Simulation summary

[DFT (LDA)] Al1 As4 Ga3 [Cm]: cell volume V = 357.3 Å³, number of atoms in the cell = 16
[DFT-r2SCAN] Rh2 Se4 Sr1 [R-3m]: unit cell volume (hexagonal axes, 21 atoms) = 475.0 Å³
[DFT-PBEsol] Ce2 Gd1 O3 [P-3m1]: volume of the unit cell = 87.62 Å³, number of formula units Z = 1, volume per atom = 14.60 Å³
[SevenNet-l3i5 (machine-learned potential)] Cd1 O4 Sn1 Zn2 [P1]: unit cell volume = 118.9 Å³, number of atoms in the cell = 8
[DFT-r2SCAN] Br6 Ni1 V2 [P-31m]: unit cell volume = 236.4 Å³, number of atoms in the cell = 9, volume per atom = 26.27 Å³
[PET-OMat-S (machine-learned potential)] Cl4 Pb1 Rb2 [C2/m] (remark: doubtful: it relaxed to a cell whose proportions differ from the given one's by over 8%): cell volume V (14 atoms) = 494.5 Å³
[DFT-PBEsol] CsMg3CdSb3 [Pmm2]: unit cell volume = 249.7 Å³, number of atoms in the cell = 8
[r²SCAN+rVV10] Br1 Cl2 Rb1 Sn1 [P2_1/m]: unit cell volume (Z = 2) = 325.5 Å³
[DFT-r2SCAN] SiGe [Cm]: conventional cell volume = 256.3 Å³, number of atoms in the cell = 12
[r²SCAN+rVV10] Hg1 Te1 Zr1 [P4/nmm]: unit-cell volume = 141.1 Å³, number of formula units Z = 2, volume per atom = 23.52 Å³
[r²SCAN+U] Rb3Zn2NiF9 [P-3m1]: cell volume = 206.1 Å³, number of formula units Z = 1
[DFT-r2SCAN] Mg3 S2 Se4 Zn3 [Cm]: unit cell volume = 559.1 Å³, number of formula units Z = 2, volume per atom = 23.30 Å³
[DFT-r2SCAN] C4 Mg1 O16 Zn7 [Pm]: cell volume V = 261.5 Å³, number of formula units Z = 1
[r²SCAN+rVV10] PrTbYb2S6 [P21/m]: unit-cell volume = 462.6 Å³, number of atoms in the cell = 20
[DFT-r2SCAN] O4 Sb1 Y1 [P-1]: unit cell volume = 300.7 Å³, number of formula units Z = 4
[N12] Pt3 Se2 [R32]: unit cell volume (hexagonal axes, Z = 3) = 279.3 Å³, volume per atom = 18.62 Å³
[PBE+U] LiCuNiF4 [Imma]: unit-cell volume (28 atoms) = 328.2 Å³, volume per atom = 11.72 Å³
[DFT-r2SCAN] Li3 P6 Ru6 Zn2 [I4mm]: cell volume V = 498.1 Å³, number of formula units Z = 2
[DFT-r2SCAN] Ag1 Pd3 Zn1 [C2/m]: cell volume = 300.2 Å³, number of atoms in the cell = 20
[DFT-HSE06] Ag1 Ba1 Mg2 Zn1 [I4mm]: cell volume V = 270.3 Å³, number of atoms in the cell = 10, volume per atom = 27.03 Å³
[PET-OMat-S (machine-learned potential)] Ag2 Au1 Br3 [P-3m1]: cell volume V = 148.4 Å³, number of formula units Z = 1
[r²SCAN+rVV10] Na1 Te10 Zr5 [P-1]: volume of the conventional unit cell (16 atoms) = 509.0 Å³
[DFT-r2SCAN] Hf1 N1 Sc1 [R3m]: unit-cell volume (hexagonal axes) = 411.5 Å³, number of atoms in the cell = 27
[DFT-r2SCAN] LaYZn2Ga2 [P-3m1]: volume of the unit cell = 129.9 Å³, number of atoms in the cell = 6
[DFT-r2SCAN] Cd1 Co2 Se4 [Fd-3m]: unit-cell volume (Z = 8) = 1116 Å³, volume per atom = 19.93 Å³
[r²SCAN+rVV10] Ca1 Cd1 Se2 [P3m1]: conventional cell volume = 110.2 Å³, number of formula units Z = 1
[r²SCAN+rVV10] As2OS2 [Cm]: volume of the conventional unit cell (10 atoms) = 250.3 Å³
[DFT-PBEsol] C2 Mg1 Na2 O6 [R-3m]: unit cell volume (hexagonal axes, Z = 3) = 351.0 Å³
[WC] isokite (CaMgPO4F): cell volume = 362.9 Å³, number of formula units Z = 4, volume per atom = 11.34 Å³
[DFT (LDA)] K2H2Se [C2/c]: cell volume = 410.9 Å³, number of formula units Z = 4
[DFT-r2SCAN] calcium zirconate [Cmcm]: cell volume V = 252.6 Å³, number of atoms in the cell = 20
[r²SCAN+rVV10] Cu1 Ga1 Mn2 Te4 [I-42m]: volume of the unit cell (16 atoms) = 459.5 Å³, volume per atom = 28.72 Å³